Simulation summary

* GaAl4As5 (I-4m2): DFT-r2SCAN unit cell volume (20 atoms) 457.2 Å³, volume per atom 22.86 Å³